First-principles data

Compound, Symmetry, System, Method, Remark, Result, experimental value
Cu2LiSi, Fm-3m, -, r²SCAN+rVV10, -, average DOS within approximately ±0.2 eV of the Fermi level 0.214 states/eV per atom; Fermi-surface average of vF 11.05 10⁵ m/s, -
TlAgO2, R-3m, +2.4% isotropic strain within the (11-20) plane, DFT-LDA, -, average DOS within approximately ±0.2 eV of the Fermi level 0.233 states/eV per atom; Fermi-surface average of vF 2.401 10⁵ m/s; E_strain 10.64 meV per atom; mean in-plane stress σ∥ (positive = tensile) 4.508 GPa, -
Rh2IrTi3, P4/mmm, -, vdW-DF-cx, -, average DOS within approximately ±0.2 eV of the Fermi level 1.129 states/eV per atom, -
tetragonal GeP, I4mm, -, rev-vdW-DF2, -, average DOS within approximately ±0.2 eV of the Fermi level 0.215 states/eV per atom; Fermi-surface average of vF 14.30 10⁵ m/s; relative total energy (P-3m1 phase taken as zero) 3.90 meV per atom, -
BiSn2Ga2(100) slab, I4/mmm, 7.7 Å slab, WC, doubtful, average DOS within approximately ±0.2 eV of the Fermi level 0.370 states/eV per atom, -
NiCo2Rh(11-20) slab, P3m1, 5.1 Å slab, r2SCAN meta-GGA, -, average DOS within approximately ±0.2 eV of the Fermi level 0.972 states/eV per atom; near-EF spin polarization -68.73 %; largest atomic spin magnetic moment 2.096 Bohr magnetons, -
Al2PtPd, P4/mmm, -, SCAN, -, average DOS within approximately ±0.2 eV of the Fermi level 0.312 states/eV per atom; Fermi-surface average of vF 9.758 10⁵ m/s, -
ZrSn2Se6, R-3, -, vdW-DF2, -, average DOS within approximately ±0.2 eV of the Fermi level 0.442 states/eV per atom, -
VN2S6, R3, +0.75% isotropic strain within the (0001) plane, rVV10, -, average DOS within approximately ±0.2 eV of the Fermi level 0.430 states/eV per atom; E_strain 0.822 meV per atom; mean in-plane stress σ∥ (positive = tensile) 0.983 GPa, -
Ru8Ga, I4/mmm, -, HSE06 hybrid DFT, -, average DOS within approximately ±0.2 eV of the Fermi level 0.540 states/eV per atom, -
ordered Al0.5Ga0.5Pt, I4/mmm, -, WC, -, average DOS within approximately ±0.2 eV of the Fermi level 0.382 states/eV per atom; Fermi-surface average of vF 8.799 10⁵ m/s; orientationally averaged unscreened plasma frequency 7.640 eV; ab-plane unscreened plasma frequency 7.618 eV; intraband plasma frequency ωp (E ∥ c) 7.684 eV; directionally averaged resistivity–mean free path product 8.022 10⁻¹⁶ Ω m², -
SnInZr, Cmcm, -, HSE06 hybrid DFT, "doubtful: the k-mesh, or the interpolation on it, may be too coarse", average DOS within approximately ±0.2 eV of the Fermi level 0.385 states/eV per atom, -
AlAgY, P-6m2, -, DFT-LDA, -, average DOS within approximately ±0.2 eV of the Fermi level 0.547 states/eV per atom, -
ScCdS2, R-3m, -, DFT (PBEsol), -, average DOS within approximately ±0.2 eV of the Fermi level 0.649 states/eV per atom; Fermi-surface average of vF 3.181 10⁵ m/s; Hill shear modulus 31.27 GPa; Young's modulus (Voigt–Reuss–Hill average) 79.83 GPa; elastic modulus C11 119.2 GPa; elastic modulus C12 38.06 GPa, -
InAuSb2, Pmm2, on the lattice of InGaSb2, PBEsol+SOC, "doubtful: the cells may differ in a second way, such as a distortion that only some of them made, so their differences needn't come from the stated change", average DOS within approximately ±0.2 eV of the Fermi level 0.423 states/eV per atom; Fermi-surface average of vF 9.353 10⁵ m/s, -
Rh2LaSi2P, I4/mmm, -, r²SCAN+SOC, -, average DOS within approximately ±0.2 eV of the Fermi level 0.430 states/eV per atom, -
In3Pd2, P-3m1, +1% uniaxial deformation along [11-20], HISS, -, average DOS within approximately ±0.2 eV of the Fermi level 0.218 states/eV per atom; E_strain 0.633 meV per atom; uniaxial tensile stress (negative in compression) 1.129 GPa, -
PbGa3Co4, P4/mmm, -, r2SCAN meta-GGA, -, average DOS within approximately ±0.2 eV of the Fermi level 0.467 states/eV per atom; near-EF spin polarization -15.45 %; largest atomic spin magnetic moment 0.868 Bohr magnetons, -
Au2Pt2Mo, P-3m1, "+2% uniaxial deformation along [1-100], cell otherwise fixed", optB86b-vdW, -, average DOS within approximately ±0.2 eV of the Fermi level 0.884 states/eV per atom, -
RhNiCuAl3, P4mm, -, DFT-LDA, -, average DOS within approximately ±0.2 eV of the Fermi level 0.291 states/eV per atom, -
RhCu, Pm-3m, -, HSE12, -, average DOS within approximately ±0.2 eV of the Fermi level 0.394 states/eV per atom; near-EF spin polarization -66.06 %; Hill shear modulus 68.20 GPa; Young's modulus (Voigt–Reuss–Hill average) 183.2 GPa; elastic modulus C11 220.1 GPa; elastic modulus C12 182.4 GPa, -
Co4TiSc, F-43m, -, PBEsol+SOC, -, average DOS within approximately ±0.2 eV of the Fermi level 1.123 states/eV per atom, -
GaIn2Zr, I4/mmm, at p = 1 GPa, DFT (PBEsol), -, average DOS within approximately ±0.2 eV of the Fermi level 0.296 states/eV per atom; Fermi-surface average of vF 7.288 10⁵ m/s, -
Au5MgAs, P4/mmm, -, r²SCAN+D3(BJ), doubtful, average DOS within approximately ±0.2 eV of the Fermi level 0.290 states/eV per atom, -
Ba6GaBiSb, P-6, -, vdW-DF, -, average DOS within approximately ±0.2 eV of the Fermi level 1.022 states/eV per atom, -
V2CoSi2, P4/mbm, -, DFT (PBEsol), -, average DOS within approximately ±0.2 eV of the Fermi level 0.880 states/eV per atom; near-EF spin polarization -3.07 %; largest atomic spin magnetic moment 0.439 Bohr magnetons, -
rhenium diboride (ReB2), R-3m, -0.8% isotropic strain within the (10-10) plane, BEEF-vdW, -, average DOS within approximately ±0.2 eV of the Fermi level 0.293 states/eV per atom; E_strain 2.661 meV per atom; mean in-plane stress σ∥ (positive = tensile) -5.790 GPa, -
Heusler-type trimanganese silicide, -, -3.6% uniaxial deformation along [001], HSE06 hybrid DFT, -, average DOS within approximately ±0.2 eV of the Fermi level 0.312 states/eV per atom; near-EF spin polarization -99.99 %; largest atomic spin magnetic moment 1.298 Bohr magnetons, "unstrained Mn3Si (DO3, Fm-3m): ordered moment 1.72 μB (for Mn, B site)"
VZnGa2, -, "(100) film, about 9 Å thick, with Ti for the outermost V", HSE06 hybrid DFT, -, average DOS within approximately ±0.2 eV of the Fermi level 0.373 states/eV per atom; near-EF spin polarization -46.31 %, -
TaPt2Se3Te3, Cm, at 4 GPa, DFT-LDA, -, average DOS within approximately ±0.2 eV of the Fermi level 0.501 states/eV per atom, -
CdPbSTe, I-4m2, -, v2-sregTM, -, average DOS within approximately ±0.2 eV of the Fermi level 0.056 states/eV per atom, -
AuRh2Zr, P4/mmm, -, HSE06 hybrid DFT, -, average DOS within approximately ±0.2 eV of the Fermi level 0.671 states/eV per atom; Fermi-surface average of vF 3.792 10⁵ m/s; Hill shear modulus 97.71 GPa; Young's modulus (Voigt–Reuss–Hill average) 254.3 GPa; elastic modulus C11 301.6 GPa; elastic modulus C12 171.2 GPa, -